Formula; Symmetry; Theory; Remark; Result; experiment
KTlS4; P1; r2SCAN+rVV10; -; "energy above hull 55 meV/atom; cohesive energy 3.08 eV/atom; density 4.00 g/cm³; formation energy with spin-orbit coupling -0.456 eV/atom"; -
potassium silver zinc bromide KAgZnBr4; P21/m; r2SCAN+rVV10; -; "energy above hull 28 meV/atom; cohesive energy 2.78 eV/atom; density 4.38 g/cm³"; -
rubidium actinium plutonium sulfide Rb3Ac3PuS8; R-3m; r2SCAN+rVV10; -; "energy above hull 47 meV/atom; cohesive energy 4.90 eV/atom; density 4.75 g/cm³; formation energy with spin-orbit coupling -2.084 eV/atom"; -
Sr2TaN3; Cmc21; r2SCAN; -; "energy above hull 0.0 meV/atom; cohesive energy 5.68 eV/atom; density 5.86 g/cm³; formation energy with spin-orbit coupling -1.356 eV/atom"; -
IKO8V2; C2/m; r2SCAN; -; "energy above hull 78 meV/atom; cohesive energy 4.64 eV/atom; density 3.30 g/cm³; formation energy with spin-orbit coupling -1.785 eV/atom"; -
As2CoO7Sr; P21/c; r2SCAN+U; -; "energy above hull 0.0 meV/atom; density 4.46 g/cm³"; -
I2SiTb2; P-3m1; r2SCAN+rVV10; 4f levels left out; "energy above hull 0.0 meV/atom; density 6.12 g/cm³; formation energy with spin-orbit coupling -1.331 eV/atom"; -
FI2In; Immm; r2SCAN+rVV10; -; "energy above hull 22 meV/atom; cohesive energy 2.94 eV/atom; density 5.27 g/cm³; formation energy with spin-orbit coupling -1.326 eV/atom"; -
francium lead bismuth chloride FrPbBiCl6; P312; r2SCAN+rVV10; -; "energy above hull 71 meV/atom; density 4.07 g/cm³; formation energy with spin-orbit coupling -1.436 eV/atom"; -
strontium tantalum tungsten oxide Sr2TaWO6; Fm-3m; r2SCAN+U; -; "energy above hull 74 meV/atom; density 7.95 g/cm³"; -
O6TeTlV; P312; r2SCAN; -; "energy above hull 72 meV/atom; cohesive energy 4.45 eV/atom; density 5.71 g/cm³; formation energy with spin-orbit coupling -1.523 eV/atom"; -
strontium scandium aluminum telluride Sr2ScAlTe5; Cmc21; r2SCAN+rVV10; -; "energy above hull 16 meV/atom; cohesive energy 4.16 eV/atom; density 5.12 g/cm³; formation energy with spin-orbit coupling -1.446 eV/atom"; -
BaAgF6; P-1; r2SCAN; -; "energy above hull 0.0 meV/atom; cohesive energy 3.53 eV/atom; density 5.17 g/cm³"; -
barium samarium selenide BaSm2Se4; Pnma; r2SCAN+rVV10; 4f levels left out; "energy above hull 0.0 meV/atom; density 6.01 g/cm³"; density = 6.02 g/cm³ (CaFe2O4 type, X-ray density)
calcium niobium oxide Ca4Nb2O9; P1; r2SCAN; -; "energy above hull 23 meV/atom; cohesive energy 6.34 eV/atom; density 4.22 g/cm³"; -
Na3S6SbSc2; C2/m; r2SCAN; -; "energy above hull 21 meV/atom; cohesive energy 4.22 eV/atom; density 3.12 g/cm³; formation energy with spin-orbit coupling -1.591 eV/atom"; -
Co(C10H8N2)(C2O4); C2; r2SCAN+rVV10; -; "energy above hull 207 meV/atom; cohesive energy 5.38 eV/atom; density 1.54 g/cm³"; -
Cu3Mn3O8; P43212; r2SCAN+U; -; "energy above hull 9 meV/atom; density 5.61 g/cm³"; -
K4MnMo4O15; P-3; r2SCAN+U; -; "energy above hull 0.0 meV/atom; density 3.64 g/cm³"; -
rubidium strontium cadmium telluride Rb2SrCd2Te4; C2/m; r2SCAN+rVV10; -; "energy above hull 0.0 meV/atom; cohesive energy 2.97 eV/atom; density 4.94 g/cm³; formation energy with spin-orbit coupling -1.151 eV/atom"; -
La2Mg3P6Si; Pnma; r2SCAN; -; "energy above hull 0.0 meV/atom; cohesive energy 4.19 eV/atom; density 3.70 g/cm³"; -
Li7USe6; R3; r2SCAN; -; "energy above hull 21 meV/atom; cohesive energy 3.67 eV/atom; density 4.21 g/cm³; formation energy with spin-orbit coupling -1.416 eV/atom"; -
AsIn3P2; Cc; r2SCAN+rVV10; -; "energy above hull 2 meV/atom; cohesive energy 3.37 eV/atom; density 5.06 g/cm³"; -
cesium gold tin sulfide Cs2Au2SnS4; Fddd; r2SCAN+rVV10; -; "energy above hull 0.0 meV/atom; cohesive energy 3.61 eV/atom; density 5.66 g/cm³; formation energy with spin-orbit coupling -0.828 eV/atom"; -